According to PET-OMat-S (machine-learned potential), Sn₇S₂Se₂Te₃ [R-3m] has a volume of the unit cell (hexagonal axes, 42 atoms) of 1216 Å³.

According to r2SCAN+rVV10, In₂S (indium(I) sulfide) [P-3m1] has a volume of the unit cell (Z = 1) of 74.28 Å³ and a volume per atom of 24.76 Å³.

According to r²SCAN, Ca₈Cu₂O₉ [C2/m] has a volume of the unit cell (38 atoms) of 519.5 Å³.

According to HSE06, TiPt3Li2 [Cmmm] has a volume of the unit cell of 164.7 Å³, a number of atoms in the cell of 12 and a volume per atom of 13.72 Å³.

According to r2SCAN+D3(BJ), ordered MoS₀.₅SeTe₀.₅ [P2₁/m] has a volume of the unit cell of 258.3 Å³ and a number of atoms in the cell of 12.

At the r2SCAN+rVV10 level, Be2SnGe2As2Te [P-4m2] shows a volume of the unit cell of 179.6 Å³ and a number of formula units Z of 1.

According to PBE, Si₃C₂Sn [P3m1] has a volume of the unit cell of 96.26 Å³ and a number of formula units Z of 1.

According to PBE, Sc4AlN5 [C2/m] has a volume of the unit cell of 218.5 Å³, a number of formula units Z of 2 and a volume per atom of 10.93 Å³.

At the HSE06 level, In₃Sn [Pm-3m] shows a volume of the unit cell (Z = 1) of 108.6 Å³.

At the r²SCAN level, NaNi₂As₂ [C2/m] shows a volume of the unit cell of 163.1 Å³ and a number of atoms in the cell of 10.

According to r²SCAN, K₂TeO₃ (potassium tellurite) [P-3] has a volume of the unit cell of 241.6 Å³ and a number of formula units Z of 2.

According to PBEsol, Ni5Cu [P4/mmm] has a volume of the unit cell of 63.13 Å³ and a number of atoms in the cell of 6.